[r2SCAN+rVV10 with HSE06 band edges] CdI2/HfS3 heterobilayer: barrier height for electrons going from HfS3 to CdI2 = 1.09 eV
[r2SCAN+rVV10 with HSE06 band edges] SbI3/SnS heterobilayer: barrier height for electrons going from SnS to SbI3 = -1.023 eV